Calculated properties

1. PdSi3Sr in I4mm, no. 107: PBEsol cell volume V (Z = 2) 181.9 Å³, volume per atom 18.19 Å³
2. GeSe3Sn3Te in Amm2, no. 38: PBEsol volume of the conventional unit cell 421.8 Å³, number of formula units Z 2
3. vanadium tetrafluoride (VF4) in I41md, no. 109: r2SCAN+U volume of the conventional unit cell (Z = 4) 248.2 Å³
4. AlO8Ti3 in P-1, no. 2: r2SCAN+U cell volume 267.4 Å³, number of atoms in the cell 24, volume per atom 11.14 Å³
5. AsFe2PTe2 in P-1, no. 2: r2SCAN+rVV10 conventional cell volume 204.9 Å³, number of formula units Z 2
6. Na2OSb2Ti2 in I4/mmm, no. 139: r²SCAN volume of the conventional unit cell 286.7 Å³, number of atoms in the cell 14
7. Ag4Ca2Ga3Mg in P-4m2, no. 115: PBEsol unit cell volume 206.3 Å³, number of formula units Z 1
8. AgSTl in P-6m2, no. 187: PBEsol unit cell volume (3 atoms) 69.58 Å³
9. BaO2Zr in P42/mmc, no. 131: r²SCAN cell volume V (8 atoms) 148.1 Å³
10. Au2MgSc in Fm-3m, no. 225: PET-OMat-S (machine-learned potential) volume of the unit cell (16 atoms) 299.9 Å³, volume per atom 18.74 Å³
11. C7H4Br2Se in P21/m, no. 11: r2SCAN+D3(BJ) volume of the conventional unit cell (Z = 2) 399.7 Å³
12. Ga3AlBi3N in Pmm2: PET-OMat-S (machine-learned potential) conventional cell volume 200.7 Å³, number of atoms in the cell 8, volume per atom 25.09 Å³
13. potassium cyanate (KOCN) in R3m, no. 160: r²SCAN volume of the unit cell (hexagonal axes, 12 atoms) 237.6 Å³, volume per atom 19.80 Å³
14. Mg4CuPdGe2 in P-6m2: SG4 cell volume V (8 atoms) 140.3 Å³
15. SeTeZn2 in P-4m2, no. 115: PET-MAD-S 1.6+D3(BJ) (machine-learned potential) unit cell volume 100.3 Å³, number of atoms in the cell 4
16. CrHf2N5TiW in Imm2, no. 44: MACE-MPA-0 (machine-learned potential) unit cell volume 207.8 Å³, number of atoms in the cell 20
17. Ag2AlInS2Se2 in P1, no. 1: HSE06 cell volume 197.7 Å³, number of formula units Z 1, volume per atom 24.71 Å³
18. Al4NP2Sb in P-4m2, no. 115: LAK unit-cell volume 156.0 Å³, number of formula units Z 1, volume per atom 19.50 Å³
19. half-Heusler AsHfIr in F-43m, no. 216: LAK volume of the conventional unit cell (Z = 4) 230.7 Å³
20. AlRu2Ti in C2/m, no. 12: r²SCAN conventional cell volume (Z = 2) 110.4 Å³, volume per atom 13.80 Å³
21. As2PtSr in Cmcm, no. 63: r²SCAN cell volume (16 atoms) 353.7 Å³
22. NbWMo2Si2Ge6 in Imm2: r²SCAN unit-cell volume (Z = 2) 358.1 Å³
23. tau-manganese aluminum in P4/mmm, no. 123: PBE unit cell volume (2 atoms) 26.44 Å³
24. AuFe2Pt in Pmmm, no. 47: r²SCAN unit-cell volume (Z = 1) 57.84 Å³